First-principles data

hexagonal CdSe (10-10)/PbSe (100) junction, fit 3 / r2SCAN+rVV10 / work of separation 0.400 J/m² / shortest distance across 2.78 Å / interface dipole 0.692 eV
GeSe (001)/cubic BN (110) junction / r2SCAN+rVV10 / work of separation 0.44 J/m² / shortest distance across 2.23 Å / interface dipole -0.65 eV
RhSi (100)/hexagonal GaN (10-10) junction / r2SCAN+rVV10 (remark: this method failed a lab check: work of separation) / work of separation 2.12 J/m²
I4/mmm Tb2O2Te(103) on R3m GeTe(11-20) / r2SCAN+rVV10 / work of separation 0.701 J/m² / shortest distance across 1.93 Å / interface dipole -0.792 eV
orthorhombic perovskite BaTiO<sub>3</sub> (100)/LiCl (100) junction / r2SCAN+rVV10 / work of separation 0.64 J/m² / shortest distance across 1.99 Å / interface dipole -0.71 eV
Zr<sub>3</sub>O (10-11)/RbErS<sub>2</sub> (10-14) junction / r2SCAN+rVV10 (remark: this method failed a lab check: work of separation) / work of separation 1.07 J/m²
TiO<sub>2</sub> (100) [P4<sub>2</sub>/mnm]/rhombohedral LaAlO<sub>3</sub> (11-20) junction / r2SCAN+rVV10 / work of separation 2.39 J/m² / shortest distance across 1.85 Å / interface dipole 0.791 eV
LiBr (110)/Ga<sub>2</sub>AsP (100) [zincblende (110)] junction, fit 3 / r2SCAN+rVV10 / work of separation 0.740 J/m² / shortest distance across 2.62 Å / interface dipole -0.807 eV
IrO<sub>2</sub> (100)/NdScO<sub>3</sub> (100) junction / r2SCAN+rVV10 (remark: this method failed a lab check: work of separation) / work of separation 2.91 J/m²
Pnma MoO3(100) on Fm-3m Be2C(111) / r2SCAN+rVV10 / work of separation 1.09 J/m² / shortest distance across 1.62 Å / interface dipole 2.51 eV
NiSi (001)/PbTe (100) junction / r2SCAN+rVV10 (remark: this method failed a lab check: work of separation) / work of separation 1.09 J/m²
Cu<sub>3</sub>PSe<sub>4</sub> (110)/InSb (100) junction / r2SCAN+rVV10 / work of separation 0.35 J/m² / shortest distance across 2.56 Å / interface dipole 0.12 eV
W (110)/X2 oxyorthosilicate-type Y<sub>2</sub>SiO<sub>5</sub> (001) / r2SCAN+rVV10 (remark: this method failed a lab check: a work of adhesion's change between two substrates) / work of separation 1.46 J/m² / work of adhesion (at most twice the metal's surface energy) 1.46 J/m² / contact angle 129 degrees
Pm-3m NbRh3(110) on F-43m ZnS(110) / r2SCAN+rVV10 (remark: this method failed a lab check: work of separation) / work of separation 2.71 J/m²
SiTe<sub>2</sub> (01-11)/BaO<sub>2</sub> (001) junction / r2SCAN+rVV10 (remark: this method failed a lab check: work of separation) / work of separation 0.33 J/m²
Rb<sub>2</sub>O (111)/hexagonal MoS<sub>2</sub> (0001) junction / r2SCAN+rVV10 / work of separation 0.410 J/m² / shortest distance across 3.30 Å / interface dipole -2.90 eV